Task: estimate the DFT-HSE06 result for Cs2Rb2TeSe (space group Aem2) (remark: doubtful: it includes the strain energy of another functional's geometry).
Answer: energy relative to the Imma ordering 1.209 meV per atom